CoRh₆Ir (P4/mmm) was studied in r2SCAN meta-GGA, where its worst-axis ρ0λ equals 7.91 ×10⁻¹⁶ Ω m². ZrCo₆Ge₆ (P6/mmm) was studied in r2SCAN meta-GGA, where its worst-axis ρ0λ equals 31.4 ×10⁻¹⁶ Ω m². Pd₃Bi (Pmmn) was studied in r2SCAN meta-GGA, where its worst-axis ρ0λ equals 20.1 ×10⁻¹⁶ Ω m². Ti₃Ni₂Pd₂As₄ (Pm) was studied in r2SCAN meta-GGA, where its worst-axis ρ0λ equals 114 ×10⁻¹⁶ Ω m². Within r2SCAN meta-GGA, YAuGa₃ (I4mm) is found to have a worst-axis ρ0λ of 59.2 ×10⁻¹⁶ Ω m². Within r2SCAN meta-GGA, Ti5Si2C3 (R-3m) is found to have a worst-axis ρ0λ of 45.3 ×10⁻¹⁶ Ω m². Within r²SCAN+rVV10, In3Se2S2 (C2/m) is found to have a worst-axis ρ0λ of 248 ×10⁻¹⁶ Ω m². Within r2SCAN meta-GGA, Cu8Ge3 (C2/m) is found to have a worst-axis ρ0λ of 13.7 ×10⁻¹⁶ Ω m². Y₂PtSi (P2₁/m) was studied in r2SCAN meta-GGA, where its worst-axis ρ0λ equals 139 ×10⁻¹⁶ Ω m². Zr₃Co₂RuGa₃ (P6̄2m) was studied in r2SCAN meta-GGA, where its worst-axis ρ0λ equals 27.8 ×10⁻¹⁶ Ω m². V5W2Fe (I4/mmm) was studied in r2SCAN meta-GGA, where its worst-axis ρ0λ equals 19.7 ×10⁻¹⁶ Ω m². Hf₂Zn₃ (Cmcm) was studied in r2SCAN meta-GGA, where its worst-axis ρ0λ equals 37.7 ×10⁻¹⁶ Ω m².